{"compound": "La5Ga4Al", "space_group": "P4/mmm", "method": "r2SCAN", "cell volume [Å³]": 269.9, "number of atoms in the cell": 10}
{"compound": "ordered K₀.₂₅Rb₀.₇₅SrBi", "space_group": "I4mm", "method": "r2SCAN", "unit cell volume [Å³]": 1143, "number of atoms in the cell": 24}